Computed values

crystal & space group & functional & remark & result \\
\hline
Rb2InVBr6 & I4/m & r²SCAN+U+rVV10 & - & volume 32 Å^3/atom \\
a-Nd0.6Ti0.4O1.7 gate dielectric on GaN & - & DFT-r2SCAN & a learned potential made the glass & mass density of the insulator 5.634 g cm⁻³; electronic dielectric constant of the gate insulator 4.263 \\
Ba4CeS6 & R-3c, No. 167 & r²SCAN+rVV10 & - & electric field gradient Vzz at Ce -1.03 ×10²¹ V/m²; EFG asymmetry (Ce) 0.00; electric field gradient Vzz at S 1.27 ×10²¹ V/m²; EFG asymmetry (S) 0.66; modulus of the sulfur nuclear quadrupole coupling e²Qq/h 2.12 MHz; S NQR frequency ν_NQR (highest line) 1.14 MHz \\
Rb2CaSnO4 & I-4 & DFT-r2SCAN & - & electron DOS effective mass 0.45 mₑ; effective density of states in the conduction band at 300 K 7.6e+18 per cm³; ΔE to next CB 3.41 eV; mh 6.4 mₑ; mh* (DOS) 10 mₑ; Nv at 300 K 8.5e+20 per cm³ \\